Computed values

According to PET-OMAD-S (machine-learned potential), Al4N3P (Pm) (-1.5% biaxial strain in the (001) plane) (remark: without LO-TO splitting) has a highest zone-center phonon of 734 cm-1.